Calculations on BaEr$_{2}$Te$_{4}$ in Pnma with r2SCAN+rVV10 yield a single-crystal elastic constant C11 of 77.0 GPa, a single-crystal elastic constant C12 of 25.9 GPa, a single-crystal elastic constant C13 of 29.3 GPa, a single-crystal elastic constant C22 of 78.3 GPa, a single-crystal elastic constant C23 of 33.7 GPa and a single-crystal elastic constant C33 of 80.3 GPa. Calculations on LiI in P63mc with r2SCAN+rVV10 yield a single-crystal elastic constant C11 of 24.4 GPa, a single-crystal elastic constant C12 of 14.1 GPa, a single-crystal elastic constant C13 of 12.4 GPa, a single-crystal elastic constant C33 of 27.1 GPa and a single-crystal elastic constant C44 of 4.8 GPa.